- Hf3MoB4 (Pm): DFT-r2SCAN second-order elastic constant C11 378 GPa, second-order elastic constant C12 128 GPa, second-order elastic constant C13 123 GPa, second-order elastic constant C22 483 GPa, second-order elastic constant C23 120 GPa, second-order elastic constant C33 436 GPa